Computed values

Q: What does r2SCAN+rVV10 with HSE06 band edges give for the cubic ZnTe(110)/hexagonal ScAl3C3(0001) heterojunction?
A: The VBO (film relative to the substrate) is 0.03 eV and the CBO (film relative to the substrate) is 1.34 eV.

Q: What does r2SCAN+rVV10 with HSE06 band edges give for the cubic Co3O4(111)/monoclinic ScAl3N4(010) [wurtzite (11-20)] heterojunction?
A: The VBO (film relative to the substrate) is 0.21 eV and the CBO (film relative to the substrate) is -1.63 eV.